Simulation summary

We ran r²SCAN+U on monoclinic NiSe$_{3}$O$_{9}$ (Cc) and found that its energy separation to the next valence band of the same spin is 0.05 eV.
When rhombohedral K$_{4}$NpPu$_{3}$O$_{8}$ (R-3m) is calculated with r²SCAN, the energy separation to the next valence band of the same spin is 0.00 eV.
When monoclinic U$_{2}$TaS$_{6}$ (P2$_{1}$/c) is calculated with r²SCAN, the energy separation to the next valence band of the same spin is 0.00 eV.
When tetragonal SrAl$_{2}$Cm$_{2}$O$_{7}$ (I4/mmm) is calculated with r²SCAN, the energy separation to the next valence band of the same spin is 0.11 eV.
When cubic Tl$_{2}$HgPdF$_{6}$ (Fm-3m) is calculated with r²SCAN, the energy separation to the next valence band of the same spin is 0.74 eV.
We ran r²SCAN on trigonal PbPtNpO$_{6}$ (P-31c) and found that its energy separation to the next valence band of the same spin is 0.14 eV.
We ran r²SCAN+rVV10 on C14H12CoN4O2 (C2/c) and found that its energy separation to the next valence band of the same spin is 0.00 eV and its energy distance to the opposite-spin VBM is 0.82 eV.
We ran r²SCAN+U on trigonal MgSnVCl$_{6}$ (P-31c) and found that its energy separation to the next valence band of the same spin is 0.00 eV.